Formula  Symmetry  System  Functional  Remark  Result
InYZn  C2/m, monoclinic  -  PET-MAD-S 1.6 (machine-learned potential)  -  formation energy -0.59 eV per atom
Cs5P5Se12  P-4  -  vdW-DF2  -  formation energy -0.62 eV per atom
LiCdBO3  P-6  -  r2SCAN  -  strongest Raman line 362 cm-1; strongest Raman line percent of area 58; strongest Raman line efficiency 97 ×10⁻⁹ per cm per sr; total Raman efficiency 170 ×10⁻⁹ per cm per sr; mean electronic permittivity 3.15
BeSeO$_{3}$·H$_{2}$O  P2$_{1}$2$_{1}$2$_{1}$, orthorhombic  -  r²SCAN shifted to the HSE06 gap  -  refractive index at long wavelengths 1.70; electronic permittivity 2.89; refractive index at 589 nm 1.72; birefringence at long wavelengths 0.105; birefringence at 589 nm 0.112; Abbe number 49
PTm  Fm$\bar{3}$m, cubic  holes  HSE06  -  Seebeck coefficient at 900 K (doping 1e+18 per cm³) -15 μV/K; Seebeck coefficient at 900 K (doping 1e+19 per cm³) -14 μV/K; Seebeck coefficient at 900 K (doping 1e+20 per cm³) -9 μV/K; Seebeck coefficient at 900 K (doping 1e+21 per cm³) 37 μV/K
SrPt3Ga2  P6/mmm  -  r2SCAN  -  elastic constant (C11) 225 GPa; elastic constant (C12) 79.2 GPa; elastic constant (C13) 99.0 GPa; elastic constant (C33) 282 GPa; elastic constant (C44) 62.8 GPa
NiAl2Si  Pnma  -  r2SCAN  -  colour CIELAB (L*) 83; colour CIELAB (a*) -1; colour CIELAB (b*) 3; colour CIELAB (C*) 3
KPbF2Br  Cmcm  (100) surface, 5.9 Å film  HSE06  -  mean distance to the nearest neighbour 2.553 Å; distance between the film's outermost nuclei 6.778 Å; shortest distance between two atoms 2.243 Å
ordered MgGeAs$_{1.5}$P$_{0.5}$  C2, monoclinic  -  r2SCAN  -  volume 23.9 Å³ per atom
AcPdScTe$_{3}$  P2$_{1}$/m, monoclinic  -  r²SCAN+rVV10  -  field gradient Vzz (Pd) 1.20 ×10²¹ V/m²; field gradient's asymmetry (Pd) 0.02; quadrupole coupling size (Pd) 19.1 MHz; highest NQR line (Pd) 5.74 MHz; field gradient Vzz (Sc) -1.03 ×10²¹ V/m²; field gradient's asymmetry (Sc) 0.51
diamond cubic Si  Fd-3m  Al on Si's site next to S on Si's site  r2SCAN  at or just beyond a band edge in HSE06  transition level above valence band (0/-1) 0.89 eV
CoFe$_{2}$P$_{2}$Rh  Pmc2$_{1}$, orthorhombic  -  r2SCAN  -  resistivity times mean free path along worst axis 43.8 ×10⁻¹⁶ Ω m²; spin polarisation of current 21 %
AgAl$_{2}$CuO$_{4}$  P$\bar{6}$m2, hexagonal  -  r2SCAN  -  elastic constant (C11) 318 GPa; elastic constant (C12) 86.5 GPa; elastic constant (C13) 77.7 GPa; elastic constant (C33) 548 GPa; elastic constant (C44) 24.2 GPa
SrIr2As2  P3221  -  r2SCAN  -  volume 20.7 Å³ per atom
BaCeO3  Pnma  -  r2SCAN  -  elastic constant (C11) 182 GPa; elastic constant (C12) 73.5 GPa; elastic constant (C13) 93.0 GPa; elastic constant (C22) 188 GPa; elastic constant (C23) 93.5 GPa; elastic constant (C33) 194 GPa
Ti2VO4  Cmmm  temperature: 300  Boltzmann equation in the hybrid HSE06  without scattering by spins  mean lattice thermal conductivity in HSE06 at 300 K 22.49 W/(m K); lattice thermal conductivity in its worst direction at 300 K by the Boltzmann equation in HSE06 17.83 W/(m K); ratio of the best direction's lattice thermal conductivity to the worst's at 300 K by the Boltzmann equation in HSE06 1.50
CoCuGe$_{4}$Mn$_{2}$Y$_{2}$  C222, orthorhombic  -  PBEsol  -  bulk modulus 103 GPa
Ni5Al2Ge  I4/mmm  -  r2SCAN  -  reflectance (450 nm) 45 %; reflectance (550 nm) 58 %; reflectance (633 nm) 60 %; reflectance (650 nm) 61 %
NaZn(CO3)(OH)  Pc  at 300 K  r2SCAN  -  frequency below which heat is carried (90%) 191 cm-1
Al$_{5}$Rh$_{6}$Si  Immm, orthorhombic  -  r2SCAN  -  shear modulus 90.4 GPa; Young's modulus 238 GPa; Poisson ratio 0.32; density 8.23 g/cm³; hydrostatic bulk modulus 218 GPa; universal anisotropy index 1.5
CaO$_{3}$S  P2$_{1}$/c, monoclinic  -  r2SCAN  -  highest phonon frequency 1072 cm-1; highest longitudinal phonon frequency at gamma 1072 cm-1; mean phonon frequency 417 cm-1; Debye temperature of the mean phonon frequency 801 K; widest phonon gap 212 cm-1; zero point energy 77.6 meV/atom
Mg2ZnCdHf2O8  Imm2  -  HSE06  -  lowest optical phonon at the zone centre (negative if imaginary) 80.36 cm⁻¹
CS$_{2}$  Cmce, orthorhombic  at a pressure of 2 GPa  LDA  -  volume 19.3 Å³ per atom
C$_{9}$H$_{9}$NNaO$_{7}$PS  P$\bar{1}$, triclinic  -  r²SCAN+rVV10  -  electrons per atom (filled shells, C 2p) 2.3; band centre from the valence band top (filled shells, C 2p) -6.00 eV; electrons per atom (filled shells, P 3p) 1.9; band centre from the valence band top (filled shells, P 3p) -6.41 eV; electrons per atom (filled shells, O 2p) 4.7; band centre from the valence band top (filled shells, O 2p) -4.26 eV